Calculated properties

r2SCAN meta-GGA gives LiAl(CN2)2 (Pbcn) a unit-cell volume (Z = 4) of 316.2 Å³ and a volume per atom of 9.880 Å³.